Calculated properties

V3Sb(110) [Pm-3n] deposited on FeCo(110) [Pm-3m] was studied in r2SCAN+rVV10, where its work of separation equals 4.98 J/m^2, its shortest nearest-neighbor distance across the interface equals 2.27 Å and its Φ(V3Sb) − Φ(FeCo) equals -1.16 eV.
Zr(10-11) [P63/mmc] deposited on InGaSb2(100) [P-4m2] [zincblende (110)] was studied in r2SCAN+rVV10 (remark: this method failed a lab check: work of separation), where its work of separation equals 2.23 J/m^2.